Simulation summary

With DFT-r2SCAN, we obtain for Ag2RbCsSe2 [P4mm, no. 99] (on the lattice of CsRbNa2Se2) a nearest-neighbor distance averaged over all atoms of 3.085 angstrom and a ⟨d_NN⟩ (Ag site, 4-fold coordination) of 2.852 angstrom.
With DFT-HSE06, we obtain for a (11-20) slab of ordered Mg0.2Cd0.8S [R3m, no. 160] (6.2 Å film) a nearest-neighbor distance averaged over all atoms of 2.459 angstrom, a height difference between the highest and lowest nuclei in the film of 4.419 angstrom and a shortest nearest-neighbor distance of 2.366 angstrom.
Calculations on Pt4S3Se3Te2 [Cm, no. 8] (+1.8% shear strain between [100] and [010]) with r2SCAN+D3(BJ) yield a nearest-neighbor distance averaged over all atoms of 2.491 angstrom, a shortest Te–neighbor distance in the first coordination shell of 2.642 angstrom and a maximum first-shell Te–neighbour separation r_max of 2.666 angstrom.
Calculations on yttrium niobate [P2/c, no. 13] (on the lattice of InNbO4) with DFT-r2SCAN yield a nearest-neighbor distance averaged over all atoms of 1.934 angstrom and a ⟨d_NN⟩ (Y site, 6-fold coordination) of 2.276 angstrom.
With DFT-r2SCAN, we obtain for Al2NiAg3La2 [P3m1, no. 156] (on the lattice of La2Pd3NiAl2) a nearest-neighbor distance averaged over all atoms of 2.671 angstrom and a ⟨d_NN⟩ (Ag site, 10-fold coordination) of 2.889 angstrom.
With DFT-PBEsol, we obtain for Ti5Te6Se2 [C2/m, no. 12] (on the lattice of Hf5Te6Se2) a nearest-neighbor distance averaged over all atoms of 2.654 angstrom and an average distance from the Ti site to its first coordination shell of 2.838 angstrom.
Calculations on InPO4 [I-4] (on the lattice of GaPO4) with DFT-PBEsol yield a nearest-neighbor distance averaged over all atoms of 1.626 angstrom and a ⟨d_NN⟩ (In site, 4-fold coordination) of 2.026 angstrom.
With DFT-r2SCAN, we obtain for the (10-11) surface of Sc2Hf3N4 [P-3m1] (8.1 Å film) a nearest-neighbor distance averaged over all atoms of 2.147 angstrom, a height difference between the highest and lowest nuclei in the film of 7.449 angstrom and a shortest nearest-neighbor distance of 1.996 angstrom.